With DFT-r2SCAN, we obtain for the magnesium vanadium oxide Mg2V2O7 (space group C2/m) a distance from magnesium to the closest atom in its first coordination shell of 2.053 Å and a longest Mg–X distance (X = first-shell neighbor) of 2.188 Å.